Formula; Symmetry; Method; H 1s electron count per atom (filled states); DOS-weighted average of E − E_VBM over occupied H 1s states [eV]; P 3p electron count per atom (filled states); DOS-weighted average of E − E_VBM over occupied P 3p states [eV]; O 2p electron count per atom (filled states); DOS-weighted average of E − E_VBM over occupied O 2p states [eV]
triclinic Na8P8O24·6H2O; P-1; r2SCAN; 0.4; -6.24; 1.2; -5.28; 5.0; -2.69